{"compound": "Ag(111) on Nb2C(01−11) (anti-CdI2 structure)", "method": "r²SCAN+rVV10", "work of interfacial separation per unit area [J/m^2]": 2.42, "work of adhesion (lesser of the work of separation and twice the metal surface energy) [J/m^2]": 2.42, "contact angle [degrees]": 17, "equilibrium interfacial distance d_0 [Å]": 2.36}
{"compound": "P42/mnm TiO2(100) on top of I4/mmm Ca4P2O(001)", "method": "r²SCAN+rVV10", "interface separation energy [J/m^2]": 0.98, "closest atomic contact across the interface [Å]": 2.23, "interfacial dipole [eV]": 1.63}
{"compound": "Nb(110) on top of baddeleyite-type ZrO2(111)", "method": "r²SCAN+rVV10", "remark": "this method failed a lab check: a work of adhesion's change between two substrates", "work of interfacial separation per unit area [J/m^2]": 2.17, "work of adhesion (lesser of the work of separation and twice the metal surface energy) [J/m^2]": 2.17, "contact angle [degrees]": 97.1}
{"compound": "R-3 Mo3Te4(11-20) on Cmcm InI(010)", "method": "r²SCAN+rVV10", "remark": "this method failed a lab check: work of separation", "interface separation energy [J/m^2]": 0.224}